Computed values

At the r2SCAN+D3(BJ)-ATM level, TaNbAs₂P₂ (space group No. 2) shows a volume of the unit cell of 203.6 Å³, a number of atoms in the cell of 12 and a volume per atom of 16.97 Å³.
At the revTPSS level, tetragonal Nb₅Ge₃ shows a volume of the unit cell (32 atoms) of 524.2 Å³.
At the r2SCAN+D3(BJ) level, C₈H₅ClN₄ (space group No. 2) shows a volume of the unit cell (36 atoms) of 396.9 Å³.
According to PBE, Pd₄GeSi (space group No. 59) has a volume of the unit cell of 178.9 Å³ and a number of formula units Z of 2.
At the PBEsol level, Hg6S4SeTe (space group P3m1) shows a volume of the unit cell (12 atoms) of 328.2 Å³.
According to HSE12, KNa₂P (space group No. 225) has a volume of the unit cell of 369.7 Å³ and a number of atoms in the cell of 16.
According to r2SCAN, Ba₂SmRuO₆ (space group No. 225) has a volume of the unit cell of 604.0 Å³ and a number of atoms in the cell of 40.
According to r2SCAN, KLaSn₂O₆ (space group No. 44) has a volume of the unit cell (20 atoms) of 266.6 Å³.
At the RPBE+U level, ordered Mg₀.₅Zn₀.₅Se (space group No. 160) shows a volume of the unit cell (hexagonal axes) of 309.4 Å³ and a number of atoms in the cell of 12.
According to r2SCAN+rVV10, RbCdAs (space group No. 62) has a volume of the unit cell (12 atoms) of 322.0 Å³.
At the r2SCAN+rVV10 level, ScHfI₆ (space group No. 162) shows a volume of the unit cell of 306.9 Å³ and a number of atoms in the cell of 8.
According to r2SCAN, LaPt₂Sn₂ (space group No. 129) has a volume of the unit cell (Z = 2) of 227.6 Å³ and a volume per atom of 22.76 Å³.
According to optB88-vdW, GeSc₂Te₄ (space group No. 160) has a volume of the unit cell (hexagonal axes) of 645.0 Å³ and a number of formula units Z of 3.
According to MACE-MPA-0 (machine-learned potential), LaMnSi (space group No. 129) has a volume of the unit cell of 125.9 Å³, a number of formula units Z of 2 and a volume per atom of 20.99 Å³.
At the r2SCAN level, Sc₈ThGe₂S₈ (space group No. 5) shows a volume of the unit cell of 766.5 Å³ and a number of formula units Z of 2.
At the MACE-MPA-0 (machine-learned potential) level, Li₁₂BiSb₃ (space group No. 221) shows a volume of the unit cell (Z = 1) of 287.4 Å³.
According to r2SCAN, stannite-type Cu₂HgSiTe₄ has a volume of the unit cell (16 atoms) of 448.0 Å³.
At the MACE-MPA-0 (machine-learned potential) level, K₂Na₂CuPdS₄ (space group No. 8) shows a volume of the unit cell (20 atoms) of 457.8 Å³.
At the r2SCAN level, KAgCdS₂ (space group No. 13) shows a volume of the unit cell of 264.9 Å³, a number of formula units Z of 2 and a volume per atom of 26.49 Å³.
According to r2SCAN+rVV10, Zr₂Nb₂C₃ (space group No. 12) has a volume of the unit cell of 191.9 Å³ and a number of atoms in the cell of 14.
According to HSE06+D3(BJ), 2H-tantalum(IV) sulfide has a volume of the unit cell of 107.7 Å³, a number of formula units Z of 2 and a volume per atom of 17.96 Å³.
At the r2SCAN level, AgZnVO₄ (space group No. 7) shows a volume of the unit cell of 211.8 Å³ and a number of atoms in the cell of 14.
According to r2SCAN, Mg₃BiSb (space group No. 156) has a volume of the unit cell (Z = 1) of 135.1 Å³.
At the r2SCAN+rVV10 level, Ca2CdSb2 (space group Cmc21) shows a volume of the unit cell (20 atoms) of 585.6 Å³.
According to r2SCAN+rVV10, Bi₃SbSe₆ (space group No. 11) has a volume of the unit cell of 584.8 Å³ and a number of atoms in the cell of 20.
At the HISS level, Zr₄RuOs₃Fe₄Sn₄ (space group No. 215) shows a volume of the unit cell (16 atoms) of 251.4 Å³.
At the GFN1-xTB (tight binding) level, ordered Si₀.₅Ge₀.₅ (space group No. 24) shows a volume of the unit cell (16 atoms) of 369.6 Å³ and a volume per atom of 23.10 Å³.
At the PBEsol level, MgSiSb₂ (space group No. 33) shows a volume of the unit cell of 481.4 Å³, a number of formula units Z of 4 and a volume per atom of 30.09 Å³.
According to r2SCAN, Ti₂CoPd₅ (space group No. 63) has a volume of the unit cell of 459.8 Å³ and a number of atoms in the cell of 32.
At the PET-OMat-S (machine-learned potential) level, ordered Cd₁.₅Zn₁.₅As₂ (space group No. 111) shows a volume of the unit cell (10 atoms) of 241.8 Å³.
According to r2SCAN, BaIr₂GeSi (space group No. 107) has a volume of the unit cell (10 atoms) of 209.1 Å³ and a volume per atom of 20.91 Å³.
At the PET-OMat-S (machine-learned potential) level, CoPd2GeSb7 (space group P1) shows a volume of the unit cell (11 atoms) of 256.9 Å³.